DFT results

We ran r2SCAN on Ir3WTi4 (I4/mmm, #139) and found that its computed bandgap is 0.00 eV. We ran r2SCAN on ScMg4Au5 (P4/mmm) and found that its electronic density of states N(EF) with SO coupling is 0.35 per eV per atom.